Computed values

Formula; Space group; Theory; Remark; Magnetic moment per formula unit [μB]
SnWO5; P-1; r2SCAN+rVV10; -; 0.00
In2VTe4; P-3m1; r2SCAN+rVV10; the magnetic order is undecided; 3.00
PrMg4Pd2Pb; I4/mmm; DFT (r2SCAN); "4f moments left out; the magnetic order is undecided"; 0.00
YLuFe2In4; Amm2; hybrid DFT (HSE06); another spin order may be lower; 4.66
Cu3Co6Se8; R-3m; DFT (r2SCAN); -; 0.00
ThFe2Ge2; I4/mmm; DFT (r2SCAN); -; 0.00
Cu12Hg5InSn5BSe18S6; P1; r2SCANh; -; 0.00
LaScTi2O6; R3; OFR2; another spin order may be lower; 2.0
RbNa2MnI6; P1; r2SCAN+U+rVV10; -; 4.0
Mn4Pt2CuAg; C222; r2SCAN+rVV10; not the ground state; 17.05
SrLaRu2O6; I4/mmm; DFT (r2SCAN); -; 3.0
BaInTeF; P4/nmm; r2SCAN+rVV10; -; 0.00
CsRbTc2I6; Fm-3m; DFT (r2SCAN); -; 0.00
Co2FeZn; P4/mmm; BLYP; other calculations of this phase find no net moment; 5.12
FeTiTaO6; Ima2; r2SCAN+U; -; 0.00
CaBiRhO6; P-31c; DFT (r2SCAN); -; 0.00
CaGe2F6; P21/c; r2SCAN+rVV10; -; 0.00
Sc4AsSe2; Cmcm; DFT (r2SCAN); -; 0.00
NbV2S; Cmcm; DFT (r2SCAN); -; 0.00
Ca3CuNi4(SO4)8; P-1; r2SCAN+U; the magnetic order is undecided; 0.00
RuSiO5; C2/m; r2SCAN+U; -; 0.00
TiNb2Te; P4/nmm; r2SCAN+rVV10; -; 0.00
Sc2NiIn; Fm-3m; DFT (PBEsol); -; 0.00
Ta2MoC2; R3m; DFT (r2SCAN); -; 0.00
IrCu; Pm-3m; revTPSS; another spin order may be lower; 0.81
YCuTeS; Pnma; r2SCAN+rVV10; -; 0.00
VPtSSe3; Pm; rev-vdW-DF2+SOC; another spin order may be lower; 0.96
AcAl3S6; R3; DFT (r2SCAN); -; 0.00
HfTiV2O8; P1; AM05; another spin order may be lower; 2.00
Mn2NbS4; C2/m; DFT (PBEsol); another spin order may be lower; 4.51
Ni3Au3Pd2; C222; HISS; another spin order may be lower; 3.07
ZnGaSnSb3; P2221; r2SCAN+rVV10; -; 0.00